AgCu2NbSe4 (P-42m), interstitial Se
functional: r2SCAN+rVV10 with HSE06 band edges
zero phonon line (electron capture at charge +1): 1.65 eV
relaxation energy (electron capture at charge +1): 0.09 eV
emission peak if radiative (electron capture at charge +1): 1.57 eV
emission width at 300 K (electron capture at charge +1): 0.16 eV

ZnZrNb2O8 (P2), niobium-on-zirconium antisite
functional: r2SCAN with HSE06 band edges
zero phonon line (hole capture at charge 0): 3.79 eV
relaxation energy (hole capture at charge 0): 0.61 eV
mean phonon energy (hole capture at charge 0): 87 meV
lower bound on the Huang Rhys factor (hole capture at charge 0): 7.0
classical barrier to nonradiative capture (hole capture at charge 0): 4.16 eV
emission peak if radiative (hole capture at charge 0): 3.18 eV

rock-salt MgO, carbon substitutional on oxygen
functional: r2SCAN with HSE06 band edges
zero phonon line (hole capture at charge -1): 3.89 eV
relaxation energy (hole capture at charge -1): 1.15 eV
mean phonon energy (hole capture at charge -1): 70 meV
lower bound on the Huang Rhys factor (hole capture at charge -1): 16.3
classical barrier to nonradiative capture (hole capture at charge -1): 1.64 eV
emission peak if radiative (hole capture at charge -1): 2.74 eV

ternary skutterudite Ge3Ir2S3 (R-3), Ge vacancy, site 18f at 0.02 0.18 0.34
functional: r2SCAN with HSE06 band edges
zero phonon line (electron capture at charge -1): 0.93 eV
relaxation energy (electron capture at charge -1): 0.12 eV
mean phonon energy (electron capture at charge -1): 31 meV
lower bound on the Huang Rhys factor (electron capture at charge -1): 3.9
classical barrier to nonradiative capture (electron capture at charge -1): 1.37 eV
emission peak if radiative (electron capture at charge -1): 0.81 eV

Ba2ZnO3 (C2/c), N on O's site, site 4e at 0 0.41 0.25
functional: r2SCAN with HSE06 band edges
zero phonon line (electron capture at charge 0): 2.32 eV
relaxation energy (electron capture at charge 0): 0.70 eV
mean phonon energy (electron capture at charge 0): 45 meV
lower bound on the Huang Rhys factor (electron capture at charge 0): 15.5
classical barrier to nonradiative capture (electron capture at charge 0): 0.95 eV
emission peak if radiative (electron capture at charge 0): 1.63 eV

m-ZrO2, potassium interstitial
functional: r2SCAN with HSE06 band edges
remark: further charges may be stable
zero phonon line (hole capture at charge 0): 4.47 eV
relaxation energy (hole capture at charge 0): 0.59 eV
mean phonon energy (hole capture at charge 0): 71 meV
lower bound on the Huang Rhys factor (hole capture at charge 0): 8.3
classical barrier to nonradiative capture (hole capture at charge 0): 6.42 eV
emission peak if radiative (hole capture at charge 0): 3.88 eV

IrSbAs (P21/c), Ir vacancy
functional: r2SCAN with HSE06 band edges
remark: further charges may be stable
zero phonon line (electron capture at charge 0): 0.66 eV
relaxation energy (electron capture at charge 0): 0.12 eV
mean phonon energy (electron capture at charge 0): 16 meV
lower bound on the Huang Rhys factor (electron capture at charge 0): 7.3
classical barrier to nonradiative capture (electron capture at charge 0): 0.63 eV
emission peak if radiative (electron capture at charge 0): 0.54 eV

Mg2CdSe3 (Cc), Co on Mg's site, site 4a at 0 0.08 0
functional: r2SCAN+rVV10 with HSE06 band edges
zero phonon line (electron capture at charge +1): 2.54 eV
relaxation energy (electron capture at charge +1): 0.27 eV
mean phonon energy (electron capture at charge +1): 28 meV
lower bound on the Huang Rhys factor (electron capture at charge +1): 9.8
classical barrier to nonradiative capture (electron capture at charge +1): 4.69 eV
emission peak if radiative (electron capture at charge +1): 2.27 eV

C11H10O3 (P21), fluorine substitutional on oxygen, site 2a at 0.13 0.5 0.02
functional: r2SCAN+rVV10 with HSE06 band edges
zero phonon line (electron capture at charge +1): 2.15 eV
relaxation energy (electron capture at charge +1): 0.32 eV
mean phonon energy (electron capture at charge +1): 96 meV
classical barrier to nonradiative capture (electron capture at charge +1): 2.58 eV
emission peak if radiative (electron capture at charge +1): 1.83 eV
emission width at 300 K (electron capture at charge +1): 0.42 eV

α-HgS, lithium substitutional on mercury
functional: hybrid DFT (HSE06)
zero phonon line (electron capture at charge 0): 1.23 eV
mean phonon energy (electron capture at charge 0): 21 meV

Bi3Al5O12 (Ia-3d), oxygen vacancy
functional: r2SCAN with HSE06 band edges
remark: further charges may be stable
zero phonon line (hole capture at charge 0): 2.27 eV
relaxation energy (hole capture at charge 0): 1.08 eV
mean phonon energy (hole capture at charge 0): 47 meV
lower bound on the Huang Rhys factor (hole capture at charge 0): 22.9
classical barrier to nonradiative capture (hole capture at charge 0): 0.33 eV
emission peak if radiative (hole capture at charge 0): 1.20 eV

SrCaTeSe (R3m), nitrogen substitutional on selenium
functional: r2SCAN+rVV10 with HSE06 band edges
remark: further charges may be stable
zero phonon line (electron capture at charge 0): 1.71 eV
relaxation energy (electron capture at charge 0): 0.59 eV
mean phonon energy (electron capture at charge 0): 20 meV
lower bound on the Huang Rhys factor (electron capture at charge 0): 30.0
classical barrier to nonradiative capture (electron capture at charge 0): 0.54 eV
emission peak if radiative (electron capture at charge 0): 1.13 eV